DFT results

According to r²SCAN+rVV10, Cs2Cu2ThSe4 (C2/m) has an energy above the hull (EAH) of 0.0 meV/atom, a cohesive energy (E_coh) of 4.32 eV atom⁻¹, a density of 6.15 g/cm³ and a SOC-corrected formation energy of -1.325 eV atom⁻¹.

At the r2SCAN level, V2SnC (R-3m) shows a Néel transition temperature of 427 K, a magnetic ordering temperature in the mean-field approximation of 507 K and a spin wave (SW) bandwidth WSW of 289 meV.

At the r2SCAN level, the Ta6InSb(1 1 1) surface (Pm-3) shows a WF of 4.08 eV.

At the r²SCAN+rVV10 level, F-43m GaSb(111)A on P-3m1 Ge2Sb2Te5(0001) shows an ideal work of separation of 0.453 J/m^2, a shortest interfacial contact distance of 2.89 Å and a potential step due to the interface dipole of -0.123 eV.

According to r²SCAN+rVV10, LaN(100) [Fm-3m] with a BiOI(001) [P4/nmm] overlayer has an ideal work of separation of 0.53 J/m^2 and a shortest interfacial contact distance of 3.45 Å.

At the PBEsol level, LiYS2 (I41/amd) (-0.8% biaxial strain in the (001) plane) shows a frequency of the lowest Γ-point optical mode (negative values denote imaginary frequencies) of 106.0 1/cm, a mean clamped-ion dielectric constant of 6.342, a n_avg (long-wavelength limit, mean over directions) of 2.518 and an optical birefringence (extraordinary minus ordinary) of -0.069.

According to r²SCAN+rVV10, Bi(0001)/baddeleyite-structured HfO2(−111) (remark: this method failed a lab check: a work of adhesion's change between two substrates) has an ideal work of separation of 0.370 J/m^2, a metal–substrate work of adhesion Wa (not exceeding 2σ_metal) of 0.375 J/m^2 and an angle of contact of 78.2 °.

According to r2SCAN, PZT 60/40 (Pb5Zr3Ti2O15) (R3m) has an average high-frequency dielectric constant ε∞ of 5.93.

According to HSE06, conduction-band electrons in Zn4V2O9 (P2_1) has a Seebeck coefficient S at T = 600 K and doping concentration 1e+18 cm⁻³ of -698 uV/K, a Seebeck coefficient S at T = 600 K and doping concentration 1e+19 cm⁻³ of -500 uV/K, a Seebeck coefficient S at T = 600 K and doping concentration 1e+20 cm⁻³ of -301 uV/K and a Seebeck coefficient S at T = 600 K and doping concentration 1e+21 cm⁻³ of -96 uV/K.

At the SevenNet-l3i5 (machine-learned potential) level, CdIn2GeSbAs3 (Cm) (under uniaxial strain of -1.5% in the [010] direction) shows a frequency of the lowest Γ-point optical mode (negative values denote imaginary frequencies) of 46.89 1/cm.

At the r²SCAN+rVV10 level, Fm-3m Co2MnGe(111) on Fm-3m Cs2SnCl6(111) shows a shortest interfacial contact distance of 2.32 Å and a potential step due to the interface dipole of 0.51 eV.

According to r2SCAN, Sr2Np2O7 (P21/m) has an rms displacement of Sr along the a axis at 298 K of 0.090 Å, a root mean square displacement (RMSD) of Sr along the crystallographic b axis at 298 K of 0.081 Å, a √⟨u_c²⟩ of Sr at 298 K of 0.079 Å, an rms displacement of Np along the a axis at 298 K of 0.061 Å, a root mean square displacement (RMSD) of Np along the crystallographic b axis at 298 K of 0.068 Å and a √⟨u_c²⟩ of Np at 298 K of 0.059 Å.